Computed values

Calculations on Ni₂InSb₃ (Pm) with r²SCAN+rVV10 yield an average volume per atom of 23 A^3/atom.